{"formula": "Na2YbCdSb2 (sodium ytterbium cadmium antimonide)", "sg": "Pmc2_1, No. 26", "xc": "r2SCAN+rVV10", "energy above the ground-state hull [meV atom⁻¹]": 0.0, "E_coh [eV atom⁻¹]": 2.62, "theoretical density [g/cm^3]": 5.89, "SOC-corrected formation energy [eV atom⁻¹]": -0.706}
{"formula": "FrO6TaTe", "sg": "P312, No. 149", "xc": "DFT (r2SCAN)", "energy above the ground-state hull [meV atom⁻¹]": 24, "theoretical density [g/cm^3]": 6.15, "SOC-corrected formation energy [eV atom⁻¹]": -2.034}
{"formula": "FrZnCmS3", "sg": "Cmcm, No. 63", "xc": "r2SCAN+rVV10", "energy above the ground-state hull [meV atom⁻¹]": 0.0, "theoretical density [g/cm^3]": 6.19, "total magnetization [μB per formula unit]": 0.00, "SOC-corrected formation energy [eV atom⁻¹]": -1.674}
{"formula": "ZnGa2Br8", "sg": "C2/m", "xc": "r2SCAN+rVV10", "energy above the ground-state hull [meV atom⁻¹]": 11, "E_coh [eV atom⁻¹]": 2.71, "theoretical density [g/cm^3]": 4.24}
{"formula": "Na3Pu3S8Te", "sg": "R-3m, No. 166", "xc": "DFT (r2SCAN)", "energy above the ground-state hull [meV atom⁻¹]": 30, "E_coh [eV atom⁻¹]": 4.13, "theoretical density [g/cm^3]": 5.23, "SOC-corrected formation energy [eV atom⁻¹]": -1.524}
{"formula": "K2Sb2SeTe3", "sg": "P1, No. 1", "xc": "r2SCAN+rVV10", "energy above the ground-state hull [meV atom⁻¹]": 27, "E_coh [eV atom⁻¹]": 2.84, "theoretical density [g/cm^3]": 4.36, "SOC-corrected formation energy [eV atom⁻¹]": -0.629}
{"formula": "Ni5O24P6Te", "sg": "R3, No. 146", "xc": "r2SCAN+U", "energy above the ground-state hull [meV atom⁻¹]": 111, "theoretical density [g/cm^3]": 3.85, "SOC-corrected formation energy [eV atom⁻¹]": -1.841}
{"formula": "LiCa2FeN2 (lithium calcium iron nitride)", "sg": "P4_2/mnm, No. 136", "xc": "DFT (r2SCAN)", "energy above the ground-state hull [meV atom⁻¹]": 1, "E_coh [eV atom⁻¹]": 4.09, "theoretical density [g/cm^3]": 3.01}
{"formula": "BaBi2O6 (barium bismuth oxide)", "sg": "Fddd, No. 70", "xc": "DFT (r2SCAN)", "energy above the ground-state hull [meV atom⁻¹]": 24, "E_coh [eV atom⁻¹]": 4.10, "theoretical density [g/cm^3]": 6.92, "SOC-corrected formation energy [eV atom⁻¹]": -1.372}
{"formula": "calcite calcium carbonate", "xc": "DFT (r2SCAN)", "energy above the ground-state hull [meV atom⁻¹]": 0.0, "E_coh [eV atom⁻¹]": 6.08, "theoretical density [g/cm^3]": 2.71, "experiment": "cohesive energy = 2849.3 kJ/mol (298.15 K, enthalpy of atomisation at 298 K), density = 2.712 g/cm³ (calcite, 298 K, X-ray density)"}
{"formula": "Ce3Zn11", "sg": "Immm", "xc": "DFT (r2SCAN)", "energy above the ground-state hull [meV atom⁻¹]": 7, "E_coh [eV atom⁻¹]": 2.33, "theoretical density [g/cm^3]": 7.31}
{"formula": "PbC10N2H8Br2", "sg": "C2/m, No. 12", "xc": "r2SCAN+rVV10", "energy above the ground-state hull [meV atom⁻¹]": 192, "E_coh [eV atom⁻¹]": 4.97, "theoretical density [g/cm^3]": 2.83, "SOC-corrected formation energy [eV atom⁻¹]": -0.108}